Calculations on TlAgBiBr5 [C2/c] with r2SCAN+rVV10 yield an energy above hull of 52 meV/atom, a cohesive energy of 2.66 eV/atom, a density of 5.77 g/cm³ and a formation energy with spin-orbit coupling of -0.653 eV/atom.
Calculations on K<sub>2</sub>Sc<sub>2</sub>TeS<sub>6</sub> [C2/m] with r2SCAN+rVV10 yield an energy above hull of 6 meV/atom, a cohesive energy of 4.33 eV/atom, a density of 2.93 g/cm³ and a formation energy with spin-orbit coupling of -1.489 eV/atom.
Calculations on KGdSiS<sub>4</sub> [P2<sub>1</sub>] with r2SCAN+rVV10 yield an energy above hull of 0.0 meV/atom, a cohesive energy of 4.84 eV/atom and a density of 3.43 g/cm³.
Calculations on Cd<sub>2</sub>(BO<sub>3</sub>)(OH)·H<sub>2</sub>O [P1] with r2SCAN meta-GGA yield an energy above hull of 46 meV/atom, a cohesive energy of 4.16 eV/atom and a density of 4.52 g/cm³.
With r2SCAN meta-GGA, we obtain for K<sub>3</sub>Er(SO<sub>4</sub>)<sub>3</sub> [Pc] (remark: 4f levels left out) an energy above hull of 0.0 meV/atom and a density of 3.37 g/cm³.
Calculations on B<sub>5</sub>H<sub>9</sub> [I4mm] with r2SCAN+rVV10 yield an energy above hull of 33 meV/atom, a cohesive energy of 3.80 eV/atom and a density of 0.82 g/cm³. Experiment gives B5H9 (I4mm) a density of 0.76 g/cm³ (tetragonal, single crystal).
Calculations on KPu(AsO<sub>4</sub>)<sub>2</sub> [C2/m] with r2SCAN meta-GGA yield an energy above hull of 89 meV/atom, a cohesive energy of 4.61 eV/atom, a density of 4.17 g/cm³ and a formation energy with spin-orbit coupling of -1.923 eV/atom.
Calculations on RbAgRuCl<sub>6</sub> [C2] with r2SCAN+rVV10 yield an energy above hull of 56 meV/atom, a cohesive energy of 3.17 eV/atom and a density of 3.42 g/cm³.
Calculations on GdTa<sub>3</sub>O<sub>9</sub> [C2/m] with r2SCAN meta-GGA yield an energy above hull of 14 meV/atom, a cohesive energy of 7.39 eV/atom, a density of 9.20 g/cm³ and a formation energy with spin-orbit coupling of -3.276 eV/atom.
With r2SCAN meta-GGA, we obtain for Li<sub>4</sub>SBr<sub>2</sub> [P4<sub>1</sub>22] an energy above hull of 57 meV/atom, a cohesive energy of 3.29 eV/atom and a density of 2.39 g/cm³.
Calculations on monoclinic CsSnCl<sub>3</sub> with r2SCAN+rVV10 yield an energy above hull of 0.0 meV/atom, a cohesive energy of 3.36 eV/atom, a density of 3.59 g/cm³ and a formation energy with spin-orbit coupling of -1.719 eV/atom. Experimentally, CsSnCl3 (P21/c) has a density of 3.45 g/cm³ (monoclinic, single crystal, directly measured density).
Calculations on Tl<sub>2</sub>Sr<sub>3</sub>I<sub>8</sub> [C2/m] with r2SCAN+rVV10 yield an energy above hull of 56 meV/atom, a cohesive energy of 3.23 eV/atom, a density of 4.50 g/cm³ and a formation energy with spin-orbit coupling of -1.483 eV/atom.
Calculations on C<sub>14</sub>H<sub>12</sub>N<sub>2</sub>O<sub>10</sub>Pd [P-1] with r2SCAN+rVV10 yield an energy above hull of 185 meV/atom, a cohesive energy of 5.13 eV/atom and a density of 2.08 g/cm³.
Calculations on Mn2CrO4 [C2/c] with r2SCAN+U yield an energy above hull of 7 meV/atom and a density of 4.88 g/cm³.
With r2SCAN meta-GGA, we obtain for AgGeSbO5 [C2/c] an energy above hull of 17 meV/atom, a cohesive energy of 4.32 eV/atom, a density of 6.24 g/cm³ and a formation energy with spin-orbit coupling of -1.377 eV/atom.
Calculations on Cs<sub>2</sub>As<sub>2</sub>O<sub>5</sub> [P1] with r2SCAN meta-GGA yield an energy above hull of 42 meV/atom, a cohesive energy of 4.00 eV/atom and a density of 4.43 g/cm³.
With r2SCAN meta-GGA, we obtain for TlNdAg2S3 [Pnma] (remark: 4f levels left out) an energy above hull of 0.0 meV/atom, a density of 6.58 g/cm³ and a formation energy with spin-orbit coupling of -1.002 eV/atom.
With r2SCAN meta-GGA, we obtain for BaB<sub>2</sub>S<sub>6</sub> [Cmce] an energy above hull of 0.0 meV/atom, a cohesive energy of 4.47 eV/atom and a density of 3.01 g/cm³.
With r2SCAN+rVV10, we obtain for Na2AgSbI6 [R3] an energy above hull of 32 meV/atom, a cohesive energy of 2.45 eV/atom, a density of 4.76 g/cm³ and a formation energy with spin-orbit coupling of -0.742 eV/atom.
With r2SCAN+rVV10, we obtain for RbSrSb [Pnma] an energy above hull of 0.0 meV/atom, a cohesive energy of 2.84 eV/atom, a density of 3.95 g/cm³ and a formation energy with spin-orbit coupling of -0.981 eV/atom.
With r2SCAN+rVV10, we obtain for Hg<sub>2</sub>SnBr<sub>2</sub> [R-3m] an energy above hull of 135 meV/atom, a cohesive energy of 1.95 eV/atom, a density of 6.67 g/cm³ and a formation energy with spin-orbit coupling of -0.331 eV/atom.
With r2SCAN+rVV10, we obtain for Fr<sub>2</sub>PoS<sub>2</sub> [Cmc2<sub>1</sub>] an energy above hull of 0.0 meV/atom, a density of 6.47 g/cm³ and a formation energy with spin-orbit coupling of -0.939 eV/atom.
With r2SCAN+rVV10, we obtain for Rb<sub>2</sub>GeBr<sub>2</sub>F<sub>4</sub> [I4/mmm] an energy above hull of 41 meV/atom, a cohesive energy of 3.77 eV/atom and a density of 3.67 g/cm³.
With r2SCAN+rVV10, we obtain for CeIBrF [R3m] an energy above hull of 0.0 meV/atom, a cohesive energy of 4.83 eV/atom, a density of 5.35 g/cm³ and a formation energy with spin-orbit coupling of -2.775 eV/atom.
Calculations on Cs<sub>3</sub>V<sub>5</sub>O<sub>14</sub> [P31m] with r2SCAN meta-GGA yield an energy above hull of 0.0 meV/atom, a cohesive energy of 5.52 eV/atom and a density of 3.80 g/cm³.
With r2SCAN meta-GGA, we obtain for KAgS<sub>2</sub>O<sub>7</sub> [P-1] an energy above hull of 0.0 meV/atom, a cohesive energy of 4.13 eV/atom and a density of 3.41 g/cm³.
Calculations on Ca<sub>2</sub>BiVO<sub>6</sub> [Cmc2<sub>1</sub>] with r2SCAN meta-GGA yield an energy above hull of 0.0 meV/atom, a cohesive energy of 5.52 eV/atom, a density of 4.93 g/cm³ and a formation energy with spin-orbit coupling of -2.660 eV/atom.
Calculations on Tm3B5O12 [Pmna] with r2SCAN meta-GGA (remark: 4f levels left out) yield an energy above hull of 5 meV/atom and a density of 6.92 g/cm³.
Calculations on C2H2Cs2N10 [P212121] with r2SCAN+rVV10 yield an energy above hull of 172 meV/atom, a cohesive energy of 4.46 eV/atom and a density of 3.17 g/cm³.
Calculations on BaZrS<sub>3</sub> [Cc] with r2SCAN+rVV10 yield an energy above hull of 66 meV/atom, a cohesive energy of 5.58 eV/atom and a density of 4.22 g/cm³.
With r2SCAN+U, we obtain for LaInMo2O8 [P-3m1] an energy above hull of 190 meV/atom and a density of 3.87 g/cm³.
With r2SCAN meta-GGA, we obtain for LaPuN<sub>3</sub> [P-1] an energy above hull of 16 meV/atom, a cohesive energy of 5.62 eV/atom, a density of 9.42 g/cm³ and a formation energy with spin-orbit coupling of -1.392 eV/atom.